Computed values

formula & symmetry & system & method & remark & result \\
\hline
orthorhombic Ga₄NP₂As & Pmm2 & on the lattice of Ga4NP2Sb & HISS+SOC & - & computed minimum direct energy gap 1.153 eV \\
orthorhombic Ta₂Nb₄CN₅ & Pmm2 & W(Ta) center (next to 6 N), 1 in 8 & r²SCAN+SOC & doubtful: it includes the strain energy of another functional's geometry & ΔE_sub 1.45 eV \\
monoclinic CuPdF₄ & P2₁/c & - & r2SCAN meta-GGA & - & in-plane hole effective mass 12 m₀; valence-band density-of-states effective mass 6.1 m₀; VB effective density of states at room temperature 3.8e+20 cm^-3; valence-band separation Ev1 − Ev2 within the VBM spin channel 0.00 eV; energy separation between the spin-up and spin-down valence-band maxima 0.03 eV \\
monoclinic K₃Ce₂HoS₆ & C2/m & - & HSE06 hybrid DFT & 4f levels left out & computed band gap 3.03 eV \\
orthorhombic PtGeTe & Pbca & - & r2SCAN meta-GGA & - & computed minimum direct band gap with spin-orbit coupling 0.43 eV \\
LaCoAl5 & P4/mmm & - & HSE06 hybrid DFT & - & bulk modulus K 90 GPa \\
orthorhombic Pt₆Ag₂Zn & Fmmm & - & HSE06 hybrid DFT & - & density of electronic states g(E) within roughly 0.2 eV on either side of the Fermi level 0.522 states/eV per atom \\
CaSn2O5 & Cmcm & - & r2SCAN meta-GGA & - & bulk/shear modulus ratio 2.93; longitudinal wave velocity 6.32 km s⁻¹; shear wave velocity 3.06 km s⁻¹; vm 3.44 km s⁻¹; characteristic Debye temperature Θ 422 K; minimum lattice contribution to the thermal conductivity 1.2 W m⁻¹ K⁻¹ \\